Task: estimate the r2SCAN meta-GGA result for CaVOS2 (C2/m, #12).
Answer: mean on site force constant (Ca) 96 N/m, mean on site force constant (V) 165 N/m, mean on site force constant (O) 183 N/m and mean on site force constant (S) 111 N/m

Q: What does r²SCAN+rVV10 give for AgCuZnSnTe4 (I-4) (at 300 K)?
A: The lattice thermal conductivity within one 100 nm grain (a) is 1.9 W/(m K), the lattice thermal conductivity within one 100 nm grain (b) is 1.9 W/(m K) and the lattice thermal conductivity within one 100 nm grain (c) is 1.4 W/(m K).

Q: What does rVV10 give for ThOHBr (R-3m, #166)?
A: The lowest optical phonon at the zone centre (negative if imaginary) is 56.21 cm⁻¹.

Task: estimate the r²SCAN with HSE06 band edges result for the amorphous HfO2–crystalline Mo3NbN4 interface, interfacial oxygen 2 nm⁻² (remark: a learned potential made the glass; doubtful).
Answer: hole barrier 3.66 eV

Q: What does a calculation of effective masses (r²SCAN on HSE06's structure, without spin-orbit coupling) give for TiSn2O6 (P42/mnm, #136)?
A: The holes' distance to the next band at their edge is 0.70 eV.

Task: estimate the r2SCAN meta-GGA result for FeAu5 (P-62m).
Answer: plasma frequency 6.52 eV, rms Fermi velocity 8.51 ×10⁵ m/s, resistivity times mean free path 11.6 ×10⁻¹⁶ Ω m², lowest plasma frequency 6.26 eV, highest plasma frequency 7.02 eV and resistivity times mean free path along best axis 9.70 ×10⁻¹⁶ Ω m²

Task: estimate the r²SCAN+U result for CsFeCr2O8 (P-3, #147).
Answer: energy above hull 0.0 meV/atom and density 3.49 g/cm³

Q: What does r2SCAN meta-GGA give for Mg2Ir2Zn (Immm)?
A: The elastic constant (C44) is 25.8 GPa, the elastic constant (C55) is 38.2 GPa and the elastic constant (C66) is 49.9 GPa.